Th4CuAg3As4O4 (space group No. 121) was studied in r²SCAN, where its unit cell volume equals 573.5 Å³, its number of atoms in the cell equals 32 and its volume per atom equals 17.92 Å³.

spinel Ge3N4 was studied in GGA-PBEsol, where its cell volume (56 atoms) equals 557.4 Å³.

TaV5 (space group P-3m1) was studied in HSE, where its unit cell volume (6 atoms) equals 83.57 Å³.

HfTiFe2Ir2Al2 (space group P-4m2) was studied in r²SCAN, where its volume of the conventional unit cell (8 atoms) equals 110.6 Å³ and its volume per atom equals 13.83 Å³.

Within PET-OMAD-S (machine-learned potential), BiTe (space group No. 123) is found to have a volume of the unit cell (Z = 1) of 64.80 Å³.

Within PET-MAD-S 1.6 (machine-learned potential), Cu2CdSiS2Se2 (space group No. 5) is found to have a unit cell volume (16 atoms) of 330.7 Å³.

Within r²SCAN, Sr2PdAu4Ge3 (space group P-4m2) is found to have a unit cell volume (10 atoms) of 214.0 Å³.

Within GGA-PBE, DyIrSb (space group P-62m) is found to have a conventional cell volume (Z = 3) of 192.3 Å³ and a volume per atom of 21.37 Å³.

Within SevenNet-l3i5 (machine-learned potential), LiCoAs (space group No. 129) is found to have a unit cell volume (6 atoms) of 86.39 Å³.

CaZrNi2Sb2 (space group No. 160) was studied in r²SCAN, where its conventional cell volume (hexagonal axes) equals 366.6 Å³ and its number of atoms in the cell equals 18.

Within GGA-PBEsol, VNiSi (space group No. 194) is found to have a cell volume V of 70.26 Å³, a number of atoms in the cell of 6 and a volume per atom of 11.71 Å³.

Within r²SCAN, YBi2O4I (space group No. 123) is found to have a unit cell volume of 148.0 Å³, a number of atoms in the cell of 8 and a volume per atom of 18.50 Å³.